Within r2SCAN+rVV10, Pmc21 AlInN2(010) [wurtzite (10-10)] on P63/mmc WS2(0001) is found to have a work of separation of 0.65 J/m², a shortest distance across of 2.79 Å and an interface dipole of 0.37 eV. Within HSE06, GaH2Br5 [#1] is found to have a calculated band gap of 4.65 eV. Within r²SCAN, Y6CoIr [Pmc21] is found to have a states at the Fermi level per eV per atom of its element (Y 4d) of 0.97, a states at the Fermi level per eV per atom of its element (Co 3d) of 0.57 and a states at the Fermi level per eV per atom of its element (Ir 5d) of 0.22. F_{O} in SrCa(CO3)2 [#26] (crystallographic site 2b, atomic coordinates (0.5, 0.15, 0.88)) was studied in HSE06, where its transition level above valence band (+1/0) equals 3.88 eV, its transition level below conduction band (+1/0) equals 2.91 eV, its transition level above valence band (0/-1) equals 3.95 eV and its transition level below conduction band (0/-1) equals 2.84 eV. Within r²SCAN, Sr2AlTiS5 [#36] is found to have an energy above hull of 40 meV/atom, a cohesive energy of 4.86 eV/atom and a density of 3.39 g/cm³. tetragonal TiAl (110)/chalcopyrite-type CuPN2 (101) was studied in r2SCAN+rVV10 (remark: this method failed a lab check: work of separation), where its work of separation equals 3.42 J/m². Within Boltzmann equation in PET-MAD, on a structure that the potential relaxed and DFT didn't, Y2Ge2O7 [#227] (temperature: 300) is found to have a share of the lattice thermal conductivity that is tunnelling between modes at 300 K by the Boltzmann equation in a learned potential of 8.00 %, a share of the heat-carrying phonons' scattering that is by four-phonon collisions at 300 K by the Boltzmann equation in a learned potential of 11.0 %, a free path beyond which half of the heat is carried at 300 K by the Boltzmann equation in a learned potential of 48.3 nm, a lattice thermal conductivity along a at 300 K by the Boltzmann equation in a learned potential of 7.69 W/(m K), a lattice thermal conductivity along b at 300 K by the Boltzmann equation in a learned potential of 7.69 W/(m K) and a lattice thermal conductivity along c at 300 K by the Boltzmann equation in a learned potential of 7.69 W/(m K). Within r²SCAN, La4Ni2Au5 [#10] is found to have a formation energy of -0.70 eV/atom.